When In2SbAs (space group P-4m2) is calculated with LAK (remark: doubtful: it includes the strain energy of another functional's geometry), the enthalpy of mixing ΔH_mix from the F-43m end members InAs and InSb is 28.62 meV atom⁻¹.